Simulation summary

Formula, Symmetry, Case, Theory, Mean outward shift of the defect site's first shell of neighbours [Å], Largest shift of a host atom [Å]
Ge2Sb4SeTe7, "Pm, monoclinic", "neutral vacant tellurium site (Va_Te) (site 6 of 7), 28-atom cell", r2SCAN+rVV10, -0.129, 0.783